1T-platinum disulphide (P-3m1, trigonal), valence-band holes by PBEsol on HSE06 bands + spin-orbit coupling (remark: Along at least one direction, the mobility isn't converged) -> conductivity mass at 300 K (a) 1.1 m_e, conductivity mass at 300 K (c) 0.71 m_e